[BEEF-vdW] Al4Pa (I4/mmm): volume of the unit cell (10 atoms) = 194.5 Å³, volume per atom = 19.45 Å³
[RPBE] HfCrN2 (P4/mmm): volume of the unit cell (Z = 1) = 43.80 Å³
[DFT-r2SCAN] Cd6ZnS2Se5 (R3m): conventional cell volume (hexagonal axes, 42 atoms) = 1131 Å³
[DFT-r2SCAN] zinc blende gallium phosphide: conventional cell volume (8 atoms) = 164.4 Å³
[DFT (LDA)] InV2CoH6 (Amm2): volume of the conventional unit cell = 146.6 Å³, number of atoms in the cell = 20, volume per atom = 7.328 Å³
[r2SCAN+SOC] Mg2Ru2P (P4/mbm): cell volume V (10 atoms) = 156.5 Å³
[DFT-PBEsol] CaGeZr (P4/nmm): unit-cell volume (Z = 2) = 143.4 Å³, volume per atom = 23.90 Å³
[r2SCAN+rVV10] N6P3Ti (C2/c): cell volume V (40 atoms) = 448.8 Å³, volume per atom = 11.22 Å³
[DFT-r2SCAN] Rh5W (Cmmm): volume of the unit cell = 168.0 Å³, number of formula units Z = 2
[r2SCAN+U] CrPuO3 (Pnma): unit cell volume (20 atoms) = 229.2 Å³
[DFT-PBE] BCu2S4Y (Ama2): unit cell volume (32 atoms) = 545.6 Å³
[DFT-PBEsol] GaIrO6Sr (P312): volume of the unit cell = 122.9 Å³, number of atoms in the cell = 9
[DFT-r2SCAN] O10SbV3 (P1): unit cell volume (14 atoms) = 148.4 Å³
[DFT-r2SCAN] B6Ba2CaO12 (R-3): conventional cell volume (hexagonal axes, Z = 3) = 785.0 Å³
[DFT-r2SCAN] Mo7V (P4/mmm): volume of the conventional unit cell (Z = 1) = 122.7 Å³
[GFN1-xTB (tight binding)] CSi3 (P3): unit cell volume = 191.2 Å³, number of atoms in the cell = 12
[PET-OMat-S (machine-learned potential)] AlCuHfZr (F-43m): volume of the conventional unit cell = 294.5 Å³, number of atoms in the cell = 16
[r2SCAN+rVV10] BaCdSb2 (P4/nmm): volume of the conventional unit cell = 254.0 Å³, number of formula units Z = 2, volume per atom = 31.75 Å³
[DFT-PBE] tetragonal lead titanate (P4mm) (remark: doubtful: it relaxed to a cell whose proportions differ from the given one's by over 8%): unit cell volume = 70.43 Å³, number of formula units Z = 1
[DFT-PBEsol] BaPb (P6_3/mmc): cell volume V = 175.3 Å³, number of atoms in the cell = 4
[r2SCAN+rVV10] CaCu2PbTe3 (Pnma): conventional cell volume (28 atoms) = 779.0 Å³
[DFT-PBEsol] Ba2IrNiO6 (Fm-3m): volume of the unit cell = 506.3 Å³, number of atoms in the cell = 40
[DFT-r2SCAN] HgNi (Pm-3m): cell volume (2 atoms) = 30.10 Å³, volume per atom = 15.05 Å³
[PET-OMat-S (machine-learned potential)] La2NaSe4Tl (P2/m): unit cell volume = 249.8 Å³, number of atoms in the cell = 8, volume per atom = 31.23 Å³